First-principles data

MACE-MPA-0 (machine-learned potential) gives Zn<sub>2</sub>MgO<sub>3</sub> (space group #164) a unit cell volume of 60.02 Å³ and a number of formula units Z of 1.